CoPd5 (P-62m); HSE03 (remark: doubtful: the run may have ended in a false, metastable or unconverged electronic or spin state); electronic DOS in a window of about ±0.2 eV centered on the Fermi energy 0.613 states/eV per atom; spin polarisation in the vicinity of the Fermi level -63.75 %; highest spin moment of any atom 2.580 μB
ScAl2MoO6 (P-3m1); r2SCAN+U; bulk modulus 216 GPa
La4Zn2Mg (R-3m), constrained to the La4Zn2Al lattice; AM05; electronic DOS in a window of about ±0.2 eV centered on the Fermi energy 1.215 states/eV per atom
La3Mg (I4/mmm); DFT (r2SCAN); reflectance at a wavelength of 450 nm 68 %; reflectance at a wavelength of 550 nm 71 %; reflectance at a wavelength of 633 nm 72 %; reflectance at a wavelength of 650 nm 72 %
L12 Pd3Sn, ε_biax = -2% in the (001) plane; DFT (LDA); strain energy 9.435 meV per atom; avg. in-plane stress (+ = tension) -5.345 GPa
Ti12In3Bi (Pmmm); DFT (r2SCAN); Ti–Ti nearest-neighbor distance 2.60 Å; Ti–In nearest-neighbor distance 2.93 Å; Ti–Bi nearest-neighbor distance 2.97 Å
BaS2O6 (R3), constrained to the CaS2O6 lattice; r2SCAN+D3(BJ); frequency of the lowest Γ-point optical mode (negative values denote imaginary frequencies) 48.20 1/cm
a-La0.58Si0.36Y0.06O1.68; DFT (r2SCAN) (remark: a learned potential made the glass); calculated gap with tail states 4.343 eV
C5H12CuN2O4 (P-1); r2SCAN+rVV10; elastic stiffness C45 2.5 GPa; elastic stiffness C46 0.5 GPa; elastic stiffness C56 -0.7 GPa
lead cobalt tungstate (Pb2CoWO6) (C2/m); r2SCAN+U; 6s orbital population per Pb atom (occupied states) 1.9; occupied Pb 6s band center relative to the valence band maximum -5.84 eV; 6p orbital population per Pb atom (occupied states) 0.8; occupied Pb 6p band center relative to the valence band maximum -3.80 eV; 3d orbital population per Co atom (occupied states) 7.1; occupied Co 3d band center relative to the valence band maximum -2.59 eV
ordered TiSi0.5Ge0.5 (Pmc21); PBEsol+DMFT; largest lasting magnetic moment of any d shell in the paramagnetic regime 0.061 μB; max. instantaneous d moment 1.642 μB; quasiparticle mass renormalization 1.144
Hf2Ta2Al3 (P6/mmm); DFT (r2SCAN); modulus of rigidity 103 GPa; E 252 GPa